Crystal, Space group, Case, Theory, Deformation potential Ξ of the conduction band [eV]
KHf2SbS6, C2/m, "temperature: 600, bands: hse06, carriers: electrons, doping: 21", "strained cells' levels (r2SCAN, without spin-orbit coupling)", 1.8